At the PET-MAD-S 1.6 (machine-learned potential) level, Cd3PbTe4 (Pm-3m) shows a cell volume V (8 atoms) of 239.8 Å³.
At the CHGNet 0.3.0 (machine-learned potential) level, trigonal GaAl$_{3}$N$_{4}$ (P3m1) shows a unit cell volume (8 atoms) of 87.01 Å³.
At the r2SCAN+rVV10 level, triclinic InAlSnO$_{5}$ (P$\bar{1}$) shows a conventional cell volume (Z = 4) of 390.7 Å³ and a volume per atom of 12.21 Å³.
According to MACE-MPA-0 (machine-learned potential), tetragonal CdMnSn (P4/nmm) (remark: not the ground state) has a volume of the unit cell of 127.3 Å³ and a number of atoms in the cell of 6.
At the optB88-vdW level, Pt2Pd3Ge2Sn3 (P3m1) shows a unit cell volume of 217.0 Å³, a number of atoms in the cell of 10 and a volume per atom of 21.70 Å³.
According to PBEsol, monoclinic KB$_{3}$O$_{5}$ (P2$_{1}$/c) has a unit-cell volume (108 atoms) of 1312 Å³.
At the r²SCAN level, MgBe2N2 (P-3m1) shows a unit cell volume of 37.85 Å³, a number of atoms in the cell of 5 and a volume per atom of 7.570 Å³.
According to MACE-MPA-0 (machine-learned potential), ZrVC2 (R-3m) has a conventional cell volume (hexagonal axes, 12 atoms) of 131.5 Å³.
According to r²SCAN, orthorhombic LuSn$_{2}$ (Cmcm) has a cell volume V (Z = 4) of 299.9 Å³.
According to PET-MAD-S 1.6 (machine-learned potential), Ta3Nb3CN2 (P3) has a volume of the conventional unit cell (Z = 1) of 122.1 Å³.
According to PBEsol, L10 AgSbTe$_{2}$ has a cell volume (4 atoms) of 108.2 Å³ and a volume per atom of 27.06 Å³.
According to MACE-MPA-0 (machine-learned potential), Zn3Al2SnO8 (Cm) has a volume of the conventional unit cell of 311.7 Å³, a number of atoms in the cell of 28 and a volume per atom of 11.13 Å³.